Compound  Space group  Method  Spectral reflectance R(λ) at 450 nm [%]  Spectral reflectance R(λ) at 550 nm [%]  Spectral reflectance R(λ) at 633 nm [%]  Spectral reflectance R(λ) at 650 nm [%]
ScCoCuGa  F-43m  r2SCAN  43  44  49  49
Ta5Mo4Zn  P4/mmm  r2SCAN  52  56  57  57
Ba2Pt4InSb3  P-4m2  r2SCAN  37  54  56  55
Rh4GaSb  Cmcm  r2SCAN  59  64  63  63